DFT results

With r2SCAN meta-GGA, we obtain for F on O's site next to La on Hf's site in HfSiO4 in I41/amd a charge-state transition level (0/1+) referenced to the VBM of -0.12 eV.
Calculations on lithium replacing zinc in zinc silicate in I-42d with r2SCAN with HSE06 band edges (remark: further charges may be stable) yield a charge-state transition level (1-/0) referenced to the VBM of 1.40 eV and a charge-state transition level (1-/0) under the CBM of 3.34 eV.
Calculations on interstitial H in Bi3InSn2Se8 in C2/m with HSE06 hybrid DFT yield a charge-state transition level (0/1+) referenced to the VBM of 0.65 eV and a charge-state transition level (0/1+) under the CBM of 0.00 eV.
Calculations on a missing nitrogen atom in CuAu-ordered Ga0.5Al0.5N with HSE06 hybrid DFT yield a charge-state transition level (2+/3+) referenced to the VBM of 0.47 eV, a charge-state transition level (2+/3+) under the CBM of 3.70 eV, a charge-state transition level (1+/2+) referenced to the VBM of 0.59 eV, a charge-state transition level (1+/2+) under the CBM of 3.58 eV, a charge-state transition level (0/1+) referenced to the VBM of 3.57 eV and a charge-state transition level (0/1+) under the CBM of 0.60 eV.
With DD-RSH-CAM, we obtain for O on P's site in Zn7P10 in Fdd2 (site 16b at 0.08 0.25 0.21) a charge-state transition level (1-/1+) referenced to the VBM of 1.63 eV and a charge-state transition level (1-/1+) under the CBM of 0.44 eV.
Calculations on Al on B's site in h-BN in P63/mmc with r2SCAN+rVV10 with HSE06 band edges (remark: further charges may be stable) yield a charge-state transition level (0/1+) referenced to the VBM of 0.59 eV and a charge-state transition level (0/1+) under the CBM of 4.93 eV.
With r2SCAN with HSE06 band edges, we obtain for magnesium replacing yttrium in Rb2TbYO4 in P-3m1 (remark: 4f levels left out) a charge-state transition level (1-/0) referenced to the VBM of 1.34 eV and a charge-state transition level (1-/0) under the CBM of 3.96 eV.
Calculations on a magnesium interstitial in carbon in Fd-3m with r2SCAN with HSE06 band edges (remark: further charges may be stable) yield a charge-state transition level (1+/2+) referenced to the VBM of 2.27 eV, a charge-state transition level (1+/2+) under the CBM of 3.04 eV, a charge-state transition level (0/1+) referenced to the VBM of 3.10 eV and a charge-state transition level (0/1+) under the CBM of 2.20 eV.
With r2SCAN with HSE06 band edges, we obtain for fluorine replacing selenium in ordered Ba0.5Sr0.5ZnOSe in P3m1 (site 1a at 0 0 0.7) (remark: further charges may be stable) a charge-state transition level (1-/1+) referenced to the VBM of 2.40 eV and a charge-state transition level (1-/1+) under the CBM of 0.73 eV.
Calculations on F on O's site next to a vacancy of O in rutile SnO2 in P42/mnm with r2SCAN meta-GGA yield a charge-state transition level (1+/3+) referenced to the VBM of 1.04 eV.
With HSE06 hybrid DFT, we obtain for tellurium replacing bismuth in CaMg2Bi2 in P-3m1 (remark: further charges may be stable) a charge-state transition level (0/1+) referenced to the VBM of 1.12 eV and a charge-state transition level (0/1+) under the CBM of 0.00 eV.
Calculations on a hydrogen interstitial in magnesium germanium nitride in Cm with HSE06 hybrid DFT yield a charge-state transition level (1-/1+) referenced to the VBM of 2.48 eV and a charge-state transition level (1-/1+) under the CBM of 0.28 eV.
With HSE06 hybrid DFT, we obtain for interstitial O in monoclinic ZrO2 in P21/c (remark: further charges may be stable) a charge-state transition level (0/2+) referenced to the VBM of 0.94 eV, a charge-state transition level (0/2+) under the CBM of 4.27 eV, a charge-state transition level (2-/0) referenced to the VBM of 2.51 eV and a charge-state transition level (2-/0) under the CBM of 2.69 eV.
Calculations on N on O's site next to a vacancy of O in theta-Al2O3 in C2/m with r2SCAN meta-GGA yield a charge-state transition level (1-/1+) referenced to the VBM of 3.09 eV.
Calculations on a silicon self-interstitial in beta-NaFeO2-type magnesium silicon nitride with r2SCAN with HSE06 band edges yield a charge-state transition level (1+/2+) referenced to the VBM of 3.25 eV, a charge-state transition level (1+/2+) under the CBM of 2.28 eV, a charge-state transition level (0/1+) referenced to the VBM of 3.41 eV and a charge-state transition level (0/1+) under the CBM of 2.12 eV.
Calculations on silicon replacing phosphorus in pyrite platinum diphosphide with DD-RSH-CAM yield a charge-state transition level (1-/0) referenced to the VBM of 0.00 eV and a charge-state transition level (1-/0) under the CBM of 1.39 eV.
Calculations on a germanium antisite on the aluminum site in celsian-type BaAl2Ge2O8 (site 8f at 0.08 0.13 0.53) with DD-RSH-CAM yield a charge-state transition level (1-/1+) referenced to the VBM of 7.00 eV and a charge-state transition level (1-/1+) under the CBM of 1.57 eV.
With HSE06 hybrid DFT, we obtain for a missing tin atom in AgSnO(PO4) in C2/c a charge-state transition level (3-/2-) referenced to the VBM of 1.83 eV and a charge-state transition level (3-/2-) under the CBM of 1.36 eV.
Calculations on a pair made of chlorine replacing oxygen and zinc replacing copper in cuprous oxide in Pn-3m with r2SCAN meta-GGA (remark: the host may rearrange around Cl_O–Zn_Cu(-1); the host may rearrange around Cl_O–Zn_Cu(-2)) yield a charge-state transition level (2-/1-) referenced to the VBM of 1.10 eV.
With r2SCAN with HSE06 band edges, we obtain for aluminum replacing titanium in Ca2Ti3O8 in C2/m (site 2a at 0 0 0) (remark: further charges may be stable) a charge-state transition level (1-/0) referenced to the VBM of 1.01 eV and a charge-state transition level (1-/0) under the CBM of 3.41 eV.
Calculations on nitrogen replacing tellurium in YAgTe2 in P-42_1m with r2SCAN+rVV10 with HSE06 band edges yield a charge-state transition level (1-/0) referenced to the VBM of 0.02 eV and a charge-state transition level (1-/0) under the CBM of 1.43 eV.
Calculations on a sulfur self-interstitial in wurtzite zinc sulfide in P6_3mc with HSE06 hybrid DFT yield a charge-state transition level (1+/2+) referenced to the VBM of 0.16 eV, a charge-state transition level (1+/2+) under the CBM of 3.27 eV, a charge-state transition level (0/1+) referenced to the VBM of 0.58 eV, a charge-state transition level (0/1+) under the CBM of 2.86 eV, a charge-state transition level (2-/0) referenced to the VBM of 3.18 eV and a charge-state transition level (2-/0) under the CBM of 0.26 eV.
Calculations on aluminum replacing silicon in MgSiAsP in Cc with r2SCAN with HSE06 band edges yield a charge-state transition level (1-/0) referenced to the VBM of 0.05 eV and a charge-state transition level (1-/0) under the CBM of 1.82 eV.
With r2SCAN with HSE06 band edges, we obtain for chromium replacing zinc in YZnAsO in P4/nmm (remark: further charges may be stable) a charge-state transition level (0/1+) referenced to the VBM of 0.35 eV, a charge-state transition level (0/1+) under the CBM of 1.45 eV, a charge-state transition level (1-/0) referenced to the VBM of 0.54 eV and a charge-state transition level (1-/0) under the CBM of 1.25 eV.